Calculations on TiSe2 (R-3m) with r2SCAN+rVV10 (remark: has imaginary modes) yield a most imaginary phonon frequency of -62 cm-1.

Calculations on C$_{16}$H$_{30}$CrO$_4$P$_2$ (P$\bar{1}$, no. 2) with r2SCAN+rVV10 yield a nearest neighbours (H–C) of 1.09 Å, a nearest neighbours (C–O) of 1.16 Å, a nearest neighbours (C–P) of 1.84 Å and a nearest neighbours (Cr–C) of 1.86 Å.

With r2SCAN, we obtain for copper niobium telluride (CuNbTe$_2$) (P2$_1$/m, no. 11) a mean on site force constant (Cu) of 81 N/m, a mean on site force constant (Nb) of 177 N/m and a mean on site force constant (Te) of 140 N/m.

With LDA, we obtain for intermetallic Cu$_2$Al (P$\bar{3}$m1, no. 164) (remark: doubtful: it includes the strain energy of another functional's geometry) a formation energy of -0.23 eV per atom. In experiments on Cu2Al (phase not stated), the formation enthalpy is -0.239 eV/atom (298 K).

With r2SCAN+U, we obtain for iron titanium niobium oxide (FeTi$_2$NbO$_8$) (Amm2, no. 38) a net magnetic moment of 0.00 μB per atom.

Calculations on calcium zinc zirconium sulfide (Ca$_2$ZnZrS$_5$) (Cmc2$_1$, no. 36) with r2SCAN yield an electron Frohlich coupling of 2.15, an electron polaron binding of 75 meV, an electron polaron mass of 1.1 m_e, a hole Frohlich coupling of 1.88, a hole polaron binding of 66 meV and a hole polaron mass of 0.87 m_e.

Calculations on barium copper rhodium oxide (BaCu$_3$Rh$_4$O$_{12}$) (Im$\bar{3}$, no. 204) with r2SCAN+U yield a mean Bader charge (Ba) of 1.55 e, a mean Bader charge (Cu) of 1.22 e, a mean Bader charge (Rh) of 1.61 e and a mean Bader charge (O) of -0.97 e.

Calculations on a thallium-on-lithium antisite in lithium thallium sulfide (LiTlS) (P4/nmm, no. 129) (growth conditions most conducive to defect formation) with r2SCAN+rVV10 with HSE06 band edges yield a formation energy with Fermi level in mid gap of 0.87 eV.

With r2SCAN, we obtain for intermetallic Sr$_2$Ir$_4$InSn$_3$ (P$\bar{4}$m2, no. 115) a width of hyperbolic range of 0.00 eV and a mean interband ε2 from 800 to 2500 nm of 39.

With r2SCAN+U, we obtain for CuCr2PuO8 (Cmmm) a site moments (Cu) of -0.85 μB, a site moments (Cr) of 1.96 μB and a site moments (Pu) of 2.50 μB.

Calculations on Lu$_2$Sc$_2$S$_4$Br$_3$Cl (Fmm2, no. 42) with rVV10 yield a hole mass (harmonic mean over directions) of 0.603 m_e, a shear modulus (Hill average) of 19.81 GPa, a Young's modulus (Hill average) of 48.63 GPa, a highest zone-centre vibration of the computed cell of 343.7 cm⁻¹, an energy of mixing from LuScS2Br2 and LuScS2Cl2 in the Pmm2 structure of 3.016 meV/atom and a Poisson's ratio (Hill average) of 0.228.

Calculations on tetragonal AuI(001) on a cubic GaAs(110) substrate with r2SCAN+rVV10 yield a work of separation of 0.185 J/m², a shortest distance across of 3.56 Å and an interface dipole of -0.0558 eV.

Calculations on rubidium potassium aluminum phosphide (Rb$_2$KAlP$_2$) (Ibam, no. 72) with r2SCAN+rVV10 yield a gap slope with pressure of 193 meV/GPa, a computed gap slope with log volume of -4.12 eV, a computed least direct gap slope with log volume of -4.12 eV and a hydrostatic bulk modulus of 21.3 GPa.

With r2SCAN, we obtain for Ti$_5$CN$_4$ (R$\bar{3}$m, no. 166) a resistivity times mean free path along worst axis of 8.88 ×10⁻¹⁶ Ω m².

With r2SCAN+rVV10, we obtain for rubidium titanium phosphide (Rb$_2$TiP$_2$) (Ibam, no. 72) an electron density of states mass of 2.1 m_e, an effective density of conduction states at 300 K of 7.5e+19 per cm³, a distance to the next conduction band of 0.04 eV, a hole mass of 0.45 m_e, a hole density of states mass of 0.99 m_e and an effective density of valence states at 300 K of 2.5e+19 per cm³.

With PBEsol, we obtain for intermetallic CoPt$_3$Ni$_4$ (Imm2, no. 44) (+2% biaxial strain parallel to (100)) a longest distance from Pt to its first shell of neighbours of 2.739 Å and a strain normal to the (100) plane of -2.591 %.

Calculations on magnesium iron oxide (Mg$_3$Fe$_2$O$_7$) (Cmc2$_1$, no. 36) with r2SCAN+U yield a mean phonon frequency (Mg) of 301 cm-1, a mean phonon frequency (Fe) of 297 cm-1 and a mean phonon frequency (O) of 427 cm-1.

With r2SCAN with HSE06 band edges, we obtain for a barium dopant on a strontium site in α-strontium phosphate (lattice site 3a (0 0 0), growth environment most favourable for its incorporation) (remark: further charges may be stable) a formation energy with Fermi level in mid gap of 0.39 eV.

Calculations on barium iridium oxide (Ba$_3$IrO$_7$) (P4/mbm, no. 127) with r2SCAN yield a log moment slope with log volume of -0.68 and a hydrostatic bulk modulus of 81.7 GPa.

With r2SCAN, we obtain for indium gallium aluminum oxide (InGa$_2$AlO$_6$) (P$\bar{1}$, no. 2) a bulk modulus of 167 GPa.

With r2SCAN+U, we obtain for KNi$_3$AlSi$_3$O$_{10}$(OH)$_2$ (P1, no. 1) a net magnetic moment of 0.27 μB per atom.

Calculations on yttrium manganese oxide (Y$_3$MnO$_6$) (P$\bar{1}$, no. 2) with r2SCAN+U yield a formation energy of -3.47 eV per atom.

With r2SCAN + SOC, we obtain for conduction electrons in terbium gold germanide (TbAuGe) (P6$_3$mc, no. 186) (remark: The undoped crystal's own electrons and holes change the coefficient by 10 μV/K or more up to 10²¹ per cm³ at 300 K, up to 10²¹ at 600 K and up to 10²¹ at 900 K, and the second set's often at heavier doping and lower temperature too. Those values hang on the overlap, and on giving electrons and holes the same relaxation time. r2SCAN can close a real gap. In the DFT code and without spin-orbit coupling, HSE06 gives these bands no gap) a Seebeck coefficient at 300 K (doping 1e+18 per cm³) of -32 μV/K, a Seebeck coefficient at 300 K (doping 1e+19 per cm³) of -34 μV/K, a Seebeck coefficient at 300 K (doping 1e+20 per cm³) of -45 μV/K and a Seebeck coefficient at 300 K (doping 1e+21 per cm³) of -64 μV/K.

With an index that was given by hand, we obtain for zinc blende GeSi (F$\bar{4}$3m, no. 216) (gap: HSE06, wavelength: 365, period: 100, width: 30, height: 150) (remark: with an index that was given by hand) a wire grid's extinction ratio at 365 nm of 48.2 dB, a wire grid's transmittance at 365 nm of 60 %, a film's refractive index n at 365 nm of 3.72 and a film's extinction coefficient k at 365 nm of 2.42.